Simulation summary

Crystal; Space group; Case; Method; Remark; Result
non-crystalline Zn–Sn–O (20 at.% Zn, 20 at.% Sn and 60 at.% O); -; zinc-site magnesium; HSE06 hybrid DFT; "this method missed its lab check; a learned potential made the glass; only 3 of 6 sites gave a value"; standard deviation over sites of the vertical level above valence band (charge +1 to 0) 0.11 eV
Zr2TaRu6Al3; Cmmm; on the lattice of Zr2TaRu6In3; HSE12s; -; theoretical band gap 0.00 eV
LuBS3; C2/m; -; r²SCAN+D3(BJ)-ATM+SOC; -; volume 17.3 Å³/atom
Be4ZnTe4Se; R3m; temperature: 300; Boltzmann equation in r²SCAN; -; "mean lattice thermal conductivity in r2SCAN at 300 K 28.2 W/(m K); lattice thermal conductivity in its worst direction at 300 K by the Boltzmann equation in r2SCAN 18.43 W/(m K); ratio of the best direction's lattice thermal conductivity to the worst's at 300 K by the Boltzmann equation in r2SCAN 1.79; mean width of the phonons, as a share of their frequency, at 300 K by the Boltzmann equation in r2SCAN 0.40 %; share of the lattice thermal conductivity that is tunnelling between modes at 300 K by the Boltzmann equation in r2SCAN 0.00 %"